We ran the study of doping limits (r2SCAN+rVV10, against HSE06's band edges) on ordered GaSe₀.₅S₀.₅ (P3̄m1) and found that its p-type dopability limit above the valence band edge is -0.55 eV. When Cu₃Zn₂SbO₆ (C2/m) is calculated with the study of doping limits (r2SCAN, against HSE06's band edges), the p-type dopability limit above the valence band edge is -0.24 eV and the n-type doping limit below the CBM is -0.02 eV. We ran the study of doping limits (r2SCAN, against HSE06's band edges) on AcAgOSe (P4/nmm) and found that its p-type dopability limit above the valence band edge is -0.55 eV and its n-type doping limit below the CBM is 0.72 eV. When K₃BiSe₃ (P2₁3) is calculated with the study of doping limits (r2SCAN+rVV10, against HSE06's band edges), the p-type dopability limit above the valence band edge is 0.36 eV, the n-type doping limit below the CBM is 0.41 eV and the larger of the n-type and p-type doping limits is 0.41 eV. We ran the study of doping limits (r2SCAN, against HSE06's band edges) on KAlP₂ (P2₁2₁2₁) and found that its p-type dopability limit above the valence band edge is 0.19 eV. We ran the study of doping limits (r2SCAN+rVV10, against HSE06's band edges) on CdAsP (C2) and found that its p-type dopability limit above the valence band edge is 0.08 eV, its n-type doping limit below the CBM is -0.33 eV and its lower of the n-type and p-type doping limits is -0.33 eV.